First-principles data

Calculations on Mg4ZnSe5 [R3m] with Boltzmann equation in r2SCAN yield a share of the lattice thermal conductivity that is tunnelling between modes at 300 K by the Boltzmann equation in r2SCAN of 0.92 %, a ratio of the best direction's lattice thermal conductivity to the worst's at 300 K by the Boltzmann equation in r2SCAN of 1.41, a lattice thermal conductivity in its worst direction at 300 K by the Boltzmann equation in r2SCAN of 11.01 W/(m K), a mean width of the phonons, as a share of their frequency, in r2SCAN at 300 K of 0.8 % and a mean lattice thermal conductivity at 300 K by the Boltzmann equation in r2SCAN of 14.02 W/(m K).
With r²SCAN, we obtain for tetragonal Ti2O [No. 136] a volume of 12 Å³ per atom.
Calculations on monoclinic MgSnN2 [No. 8] (on the lattice of MgGeN2) with GGA-PBEsol yield a lowest optical phonon at the zone centre (negative if imaginary) of 72.18 cm⁻¹.
With r2SCAN with spin–orbit coupling, we obtain for SrAg2SiSe2S2 [C2] (remark: The undoped crystal's own electrons and holes change the coefficient by 10 μV/K or more up to 10¹⁸ per cm³ at 900 K, and the second set's often at heavier doping and lower temperature too. Those values hang on the gap, and on giving electrons and holes the same relaxation time. r2SCAN usually makes a gap too narrow. HSE06 gives these bands a gap of 1.35 eV) a undoped conductivity over relaxation time (600 K) of 0.00060 ×10¹⁸ per Ω m s and a undoped conductivity over relaxation time (900 K) of 0.017 ×10¹⁸ per Ω m s.
Calculations on monoclinic SrSnHgO2Br2 [No. 8] with GGA-PBEsol yield a bulk modulus of 39 GPa.
With r2SCAN+rVV10, we obtain for monoclinic Tl3PbPu2S6 [No. 12] a net magnetic moment of 0.8 μB per atom.
With r²SCAN, we obtain for the (10-11) surface of hexagonal ReB2 [No. 194] a surface energy of 3.9 J/m².
With r²SCAN, we obtain for cubic HfCoIrIn [No. 216] a log moment slope with log volume of 0.95 and a hydrostatic bulk modulus of 182 GPa.
With r2SCAN+U, with a whole hole, we obtain for monoclinic Cu3(SeO3)2F2 [No. 12] (element: O, hole: whole) a first inflection of the O K edge in r2SCAN+U of 530.3 eV, a first peak of the O K edge in r2SCAN+U of 532.16 eV, a cross-section at the first peak of the O K edge in r2SCAN+U of 1.288 Mb and a tallest peak of the O K edge in r2SCAN+U of 532.2 eV.
Calculations on monoclinic Ga34Ge3S35 [No. 8] with HSE06+D3 yield a volume of 21 Å³ per atom.
Calculations on La4SiSbSe2 [P2/m] with r2SCAN+rVV10 yield a nearest neighbours (La–Si) of 3.06 Å, a nearest neighbours (La–Se) of 3.09 Å and a nearest neighbours (La–Sb) of 3.16 Å.
Calculations on Al2CO [P-4m2] with r²SCAN yield an electrons per atom (filled shells, Al 3p) of 1.2, a band centre from the valence band top (filled shells, Al 3p) of -5.62 eV, an electrons per atom (filled shells, C 2p) of 4.0, a band centre from the valence band top (filled shells, C 2p) of -1.90 eV, an electrons per atom (filled shells, O 2p) of 5.1 and a band centre from the valence band top (filled shells, O 2p) of -5.94 eV.
Calculations on an Al atom occupying a Ge lattice site (Al_Ge) in hexagonal Mg4Ir2GeSi [No. 187] (1 in 4) with HSE yield a density of states within about 0.4 eV of the Fermi level of 0.249 states/eV per atom.
With HSE, we obtain for tetragonal Ba2LaRh [No. 129] (remark: doubtful: it includes the strain energy of another functional's geometry) a formation energy of -0.4 eV per atom.
With r2SCAN+rVV10, we obtain for nickel monoboride (110) grown on monoclinic hafnium oxide (111) (remark: this method failed a lab check: work of separation) a work of separation of 1.35 J/m².
Calculations on CdI2-type VI2 [No. 164] with HSE06+D3 yield a net magnetic moment of 1.0 μB per atom.
Calculations on the Mössbauer hyperfine parameters of 119Sn in tetragonal Au2TiSn [No. 123] with r²SCAN yield an isomer shift against CaSnO3 or SnO2 (Sn) of 1.86 mm/s, a quadrupole splitting (Sn) of -1.82 mm/s, a field gradient Vzz (Sn) of 21.9 ×10²¹ V/m² and a field gradient's asymmetry (Sn) of 0.00.
With r²SCAN, we obtain for tetragonal BaSeO4 [No. 88] an isochoric specific heat at 298 K of 0.405 J/(g K).
Calculations on tetragonal Li2AlH5 [No. 123] with r²SCAN yield a mean electron effective mass of 0.64 electron masses.
Calculations on Ba3PdO4 [I4/mmm] with r2SCAN+rVV10 yield a density of 6.78 g/cm³, an energy above competing phases of 77 meV/atom and a cohesive energy of 5.14 eV/atom.
With r²SCAN, we obtain for LaNi12B6 [Cmc21] a permittivity at 633 nm (ε1) of -3.9 and a permittivity at 633 nm (ε2) of 19.
With r²SCAN, we obtain for a neutral Nb vacancy defect (Vac_Nb) in monoclinic SrNb2O6 [No. 14] (site 4e at 0.48 0.03 0.36, Nb-rich) a unrelaxed formation energy of 19.24 eV and a change of net moment of 1 μB.
With r²SCAN, we obtain for a vacancy of O next to interstitial H in Si2N2O [Cmc21] a transition level above valence band (-1/-2) of 5.70 eV.
Calculations on rhombohedral Pr6MoO12 [No. 148] with r²SCAN yield a hole mass (in the ab plane) of 2.9 m_e and a hole mass (along c) of 9.9 m_e.